Computed values

When LaCuSn3 in I4mm is calculated with rMS-RPBEl, the volume of the conventional unit cell (Z = 2) is 250.7 Å³. We ran rVV10 on Sr2NiI6 in C2/m and found that its volume of the conventional unit cell (Z = 2) is 646.1 Å³.